We ran rev-vdW-DF2 on GeSb$_2$SeTe$_3$ in Cm and found that its unit cell volume is 836.6 Å³ and its number of formula units Z is 4. When N in C2221 is calculated with rev-vdW-DF2 (remark: doubtful: two programs disagree under rev-vdW-DF2), the unit cell volume is 165.0 Å³ and the number of atoms in the cell is 8. When MoPd$_2$ in I4/mmm is calculated with HSE06, the unit cell volume (6 atoms) is 88.73 Å³. When Hg$_3$SeTe$_5$Zn$_3$ in P3m1 is calculated with r2SCAN, the unit cell volume is 371.6 Å³ and the number of formula units Z is 1.